Computed values

| formula | space group | case | functional | adsorption energy of H by RPBE [eV] |
|---|---|---|---|---|
| MnPd2Cd | P2/m | (001) surface | RPBE | 0.06 |